Simulation summary

ZnCdRb2Cl6 in R-3, #148 by r2SCAN+rVV10 → splitting of the top two valence bands 0.00 eV
GeSi in P-6m2, #187 by the study of doping limits (r2SCAN, against HSE06's band edges) → p-type Fermi-level pinning energy above the valence-band maximum -1.72 eV, n-type doping limit below the CBM -0.68 eV
Pt4Rh5Ni in P4/mmm, #123 by r2SCAN meta-GGA (remark: metallic, and in good metals electrons carry most of the heat) → B/G 2.26, longitudinal elastic wave velocity (v_l) 5.06 km s⁻¹, v_t 2.67 km s⁻¹, Debye sound velocity v_D 2.98 km s⁻¹, Debye temperature (Θ_D) 367 K, minimum lattice thermal conductivity 0.99 W/m·K
Ba4NdMn3O12 in R-3m, at 300 K by r2SCAN+U (remark: metallic, and in good metals electrons carry most of the heat; the lattice part leaves out scattering by electrons, so may be too high) → κ_L,a 1.1 W/m·K, lattice thermal conductivity κ_l in the b direction 1.1 W/m·K, lattice part of the thermal conductivity along c 1.4 W/m·K
As4S10 in R3c by r2SCAN meta-GGA → bulk modulus K 4 GPa
tetragonal germanium dioxide (100)/tetragonal barium titanate (100) heterostructure by r2SCAN+rVV10 with HSE06 band edges → valence band offset of GeO2 with respect to BaTiO3 -0.82 eV, conduction band offset of GeO2 with respect to BaTiO3 -0.35 eV
Pt3ZrB in Pm-3m, #221 by DFT (PBEsol) → frequency of the lowest Γ-point optical mode (negative values denote imaginary frequencies) -118.5 cm-1
W12AlNb2 in I4/m, #87 by SevenNet-l3i5 (machine-learned potential) → Debye temperature Θ_D from the average sound velocity 286.1 K
AlSn5Co6 in Cmmm, #65, under biaxial strain of +3.6% in the (010) plane by DFT (PBEsol) → magnetic moment 0.30 μB per atom
I4/mmm Ba4As2O(001) on P4/nmm NdOCl(001) by r2SCAN+rVV10 → interfacial work of separation 0.26 J m⁻², shortest interatomic distance across the interface 3.29 angstrom, interface dipole potential step ΔV -0.34 eV
Ru2NaK3O8 in C2/c, #15 by r2SCAN meta-GGA → elastic constant C46 -3.2 GPa
CdZn4S3Se2 in R3m by DFT (PBEsol) → harmonic average of the effective mass of holes over crystal directions 0.332 m0, shear modulus (VRH average) 27.27 GPa, Young's modulus (Voigt–Reuss–Hill average) 72.21 GPa, stiffness matrix element C11 105.6 GPa, stiffness matrix element C12 51.87 GPa
AgAl3B4O12 in R32, #155 by r2SCAN meta-GGA → E_form -2.51 eV/atom
C10H16Li4N2O10 in P-1, #2 by r2SCAN+rVV10 shifted to the HSE06 gap → refractive index (589 nm, 43° from c) 1.53, principal refractive index at 589 nm (41° from a) 1.63, 589 nm refractive index along an indicatrix axis inclined at 25° to b 1.65
(111)-oriented GaTl2Mg5 surface in I4/mcm, #140 by r2SCAN meta-GGA → WF 3.77 eV
TaAl3 on N-terminated diamond(001) by r2SCAN meta-GGA → areal energy density of the interface 2.10 J m⁻²
Ba2SrZn3In9 in Fmm2 by DFT (PBEsol) → density of states within about 0.4 eV of the Fermi energy 0.337 states/eV per atom
K2ZrB2O6 in R-3m, #166, oxygen vacancy defect, in the growth regime where the defect forms most readily by r2SCAN with HSE06 band edges → charge-state +2 formation energy (E_F at the VB maximum) -3.70 eV, charge-state +1 formation energy (E_F at the VB maximum) -0.94 eV, charge-state 0 formation energy (E_F at the VB maximum) 2.09 eV, charge-state -1 formation energy (E_F at the VB maximum) 7.01 eV, charge-state -2 formation energy (E_F at the VB maximum) 12.64 eV
antiperovskite Sr3GeO in Pnma, #62, nitrogen incorporated on the germanium sublattice by r2SCAN+rVV10 with HSE06 band edges → unpaired electron number in the q = +1 state 0.00, unpaired electron number in the q = 0 state 1
Ge3SeS2 in P21/m, #11 by r2SCAN+rVV10 → calculated min. direct gap 0.98 eV
Mg4Pt2InGa in P-6m2 by r2SCAN meta-GGA → dip position in the reflection spectrum 400 nm, R at the reflectance dip 41 %
Sc2Na3SbSe6 in C2/m, #12 by r2SCAN meta-GGA → electron effective mass at 11° from [101] 1.2 m0, electron effective mass at 14° from [10−1] 1.8 m0, electron effective mass along b 1.9 m0
TaCsI6 in C2/c, #15 by r2SCAN+rVV10 and r2SCAN → mean longitudinal optical phonon energy 16 meV
MoW7Se16 in P-6m2, #187, hole transport by HSE06 + SOC → thermoelectric power at 300 K and a carrier density of 1e+18 cm⁻³ 504 uV/K, thermoelectric power at 300 K and a carrier density of 1e+19 cm⁻³ 309 uV/K, thermoelectric power at 300 K and a carrier density of 1e+20 cm⁻³ 137 uV/K, thermoelectric power at 300 K and a carrier density of 1e+21 cm⁻³ 35 uV/K
film of gallium selenide (0001) [P63/mmc] on trigonal SrZn2As2(0001) by r2SCAN+rVV10 → interfacial work of separation 0.295 J m⁻², shortest interatomic distance across the interface 3.06 angstrom, interface dipole potential step ΔV -0.299 eV
TiPt5Sb in P4/mmm by r2SCAN meta-GGA → elastic constant C11 272 GPa, elastic constant C12 169 GPa, elastic constant C13 157 GPa, elastic constant C33 278 GPa, elastic constant C44 41.5 GPa, elastic constant C66 122 GPa
Pd5Zn3 in Cmmm by r2SCAN meta-GGA → Fermi-level DOS projected onto Pd 4d orbitals (per eV per Pd atom) 0.23, Fermi-level DOS projected onto Zn 3d orbitals (per eV per Zn atom) 0.008
LaPdPtAl in R3m by r2SCAN meta-GGA → elastic constant C11 165 GPa, elastic constant C12 80.6 GPa, elastic constant C13 75.3 GPa, elastic constant C33 121 GPa, elastic constant C44 25.1 GPa, elastic constant C14 -4.8 GPa
Ga4Sr3 in Immm, #71 by PET-OMAD-S (machine-learned potential) → frequency of the lowest Γ-point optical mode (negative values denote imaginary frequencies) 57.93 cm-1
TaZr3C2N2 in R-3m, #166 by BEEF-vdW → density of states within about 0.2 eV of the Fermi energy 0.305 states/eV per atom
CePdGa3 in Cmcm, (110) surface, ending in Ga over 2 Ga by r2SCAN meta-GGA → azimuthally averaged tensile surface stress 1.4 N/m
Ce(TeO3)2 in P21/c by HSE06 hybrid DFT → calculated E_g 2.74 eV